First-principles data

| Formula | Space group | Functional | Result |
|---|---|---|---|
| PbMg7Ga8Se12S8 | P3m1 | HSE06+D3 | unit cell volume 781.9 Å³; number of atoms in the cell 36; volume per atom 21.72 Å³ |
| SnPtS2Se2 | Pm, #6 | PBE+D3(BJ) | cell volume (Z = 1) 127.5 Å³ |
| Ga3AlSb2As2 | Amm2, #38 | DFT (PBEsol) | conventional cell volume 412.4 Å³; number of formula units Z 2; volume per atom 25.78 Å³ |
| AgNi3Al4 | P4/mmm, #123 | DFT (r2SCAN) | unit cell volume 102.4 Å³; number of formula units Z 1; volume per atom 12.79 Å³ |
| Co3Pt | Pmmn, #59 | DFT (r2SCAN) | unit cell volume (Z = 2) 95.92 Å³; volume per atom 11.99 Å³ |
| Ag2TcF6 | P-3m1, #164 | PET-MAD-S 1.6 (machine-learned potential) | conventional cell volume 114.7 Å³; number of formula units Z 1 |
| BaAgAs | P63/mmc, #194 | DFT (r2SCAN) | unit cell volume 168.1 Å³; number of formula units Z 2; volume per atom 28.02 Å³ |
| Ag9NiSn3 | P31m | DFT (PBE) | unit cell volume (Z = 2) 491.9 Å³ |
| B2 MgY | - | DFT (LDA) | cell volume (2 atoms) 50.91 Å³ |
| Ta6Pt7 | R-3m | DFT (PBEsol) | volume of the unit cell (hexagonal axes) 636.3 Å³; number of atoms in the cell 39; volume per atom 16.31 Å³ |
| CaMgCu2Al2 | Cmmm, #65 | DFT (PBEsol) | unit cell volume (12 atoms) 214.6 Å³; volume per atom 17.88 Å³ |
| epsilon-FeSi | P213, #198 | r2SCAN+D3 | cell volume (8 atoms) 84.16 Å³; volume per atom 10.52 Å³ |